Formula	Symmetry	System	Method	Remark	Result
glassy germanium-arsenic-selenium (32 at.% Ge, 7 at.% As and 61 at.% Se)	-	-	r2SCAN+rVV10	a learned potential made the glass	mass density (ρ) 4.29 g/cm³
tetragonal RbAgSe	P4/nmm	-	AM05	-	calculated minimum direct energy gap 0.592 eV
orthorhombic CuPd2F6	Pbca	-	r²SCAN	-	calculated density 5.99 g/cm³; decomposition energy (negative if stable) 9 meV atom⁻¹; cohesive energy (E_coh) 3.47 eV atom⁻¹
YPt6Sn	P4/mmm	-	r²SCAN	-	electric field gradient Vzz at Y 0.81 ×10²¹ V/m²; Y-site field-gradient asymmetry parameter 0.00; electric field gradient Vzz at Sn -0.92 ×10²¹ V/m²; Sn-site field-gradient asymmetry parameter 0.00
monoclinic C16H6S6	C2/c	-	r2SCAN+rVV10	-	mean atoms-in-molecules (AIM) basin volume for C 10.5 Å^3; mean atoms-in-molecules (AIM) basin volume for H 6.5 Å^3; mean atoms-in-molecules (AIM) basin volume for S 23.2 Å^3
rhombohedral BaSc3(BO3)4	R32	-	r²SCAN	-	bulk modulus K 133 GPa
NaLiBe2As2	P-3m1	on the lattice of NaLiBe2P2	HSE	-	calculated minimum direct energy gap 2.583 eV
tetragonal CuCd2GaS4	I-42m	-	SCAN0	-	calculated minimum direct energy gap 2.753 eV